First-principles data

- PtP₂O₆ (No. 53): DFT (r2SCAN) compression modulus 38 GPa